Computed values

At the DFT-LDA level, Ga5PAs3Sb [Imm2] shows a unit cell volume of 460.1 Å³ and a number of formula units Z of 2.
At the r²SCAN+rVV10 level, orthorhombic NaZnScTe3 [Cmcm, orthorhombic] shows a unit cell volume (24 atoms) of 672.2 Å³.
At the r²SCAN+rVV10 level, EuPd2Si2 [I4/mmm] shows a unit cell volume of 175.7 Å³ and a number of formula units Z of 2.
At the HSE06+D3 level, AgAlP2SeS5 [P1] shows a unit cell volume of 210.9 Å³, a number of atoms in the cell of 10 and a volume per atom of 21.09 Å³.